| crystal | space group | case | functional | remark | result | expt. |
|---|---|---|---|---|---|---|
| TaNi₉Ga₂ | P4/mmm | - | DFT-r2SCAN | - | optical absorption per unit volume of a small spherical particle in water between 400 and 700 nm 13 μm²/μm³; optical absorption per unit volume of a small spherical particle in water between 700 and 1350 nm 2.3 μm²/μm³ | - |
| LaO | Fddd | - | r²SCAN+rVV10 | - | La–O nearest-neighbor distance 2.38 angstrom | - |
| diamond-cubic Ge | - | interstitial Sn (Snᵢ) diffusion, q=0 | DFT-r2SCAN | The lowest form's or the saddle's largest moves, in the smaller cell and then in HSE06, add up to over 0.8 Å, so HSE06's value is less sure | three-dimensional diffusion barrier 1.02 eV | - |
| RbNbO₃ | R3m | - | DFT-HSE06 | - | wavenumber of the lowest-lying optical phonon at the Brillouin zone centre (negative if imaginary) 161.7 cm⁻¹ | - |
| RhCuTe₄ | P2/m | - | SevenNet-l3i5 (machine-learned potential) | - | K0 35 GPa | - |
| Rb2NaRhH6 | P-3m1 | at 300 K | DFT-r2SCAN | - | force from third-order IFCs as % of that from second-order IFCs at classical thermal displacements 21; % of heat-carrying phonon scattering from 4ph processes 10; percent of lattice heat conduction due to interband phonon tunneling 6 | - |
| CaRhPtO6 | P312 | - | DFT-r2SCAN | without LO-TO splitting | highest-frequency Γ mode without LO–TO splitting 650 cm⁻¹ | - |
| Zr₂AgAuZn₂ | P6̄m2 | - | DFT (LDA) | - | average DOS within approximately ±0.2 eV of the Fermi level 0.589 states/eV per atom | - |
| HfO₂(100) (polar orthorhombic hafnia type) covered by Au(111) | - | - | r²SCAN+rVV10 | - | equilibrium interfacial distance d0 2.32 angstrom | - |
| orthorhombic YFeO₃ | - | - | DFT-HSE06 | - | ε∞ 4.96; refractive index (RI) 2.23; birefringence Δn 0.051; optical reflectivity at photon energies below Eg 0.144; electronic polarisability 7.67 Å³ per formula unit | size of the birefringence = 0.034 (single crystal, n_a - n_b, light along c, wavelengths 1100-1800 nm; later compensator data somewhat smaller, polarization rotation spectrum) |
| HgIF | P2₁/m | - | r²SCAN+rVV10 | - | conduction-band effective mass 0.25 m₀ | - |
| Ca₂ThTeS₃ | Amm2 | - | DFT-r2SCAN | - | static k value 12.4 | - |
| Ni2VO3(AsO4) | Cc | - | r²SCAN+U | - | crystallographic density Dx 4.15 g/cm3; E_hull (compound itself excluded from the hull) 33 meV/atom | - |
| TiNi4Pt | F-43m | - | DFT-r2SCAN | - | fractional change in magnetic moment per fractional change in volume 2.52; incompressibility K 225 GPa | - |
| Sc₂NiAl | P4/mmm | - | DFT-r2SCAN | - | wavenumber of the lowest-lying optical phonon at the Brillouin zone centre (negative if imaginary) 113.2 cm⁻¹ | - |
| Cu₂InAlS₄ | I4̄ | electrons | r²SCAN + SOC | - | S (600 K, doping 1e+18 cm⁻³) -383 uV/K; S (600 K, doping 1e+19 cm⁻³) -197 uV/K; S (600 K, doping 1e+20 cm⁻³) -67 uV/K | - |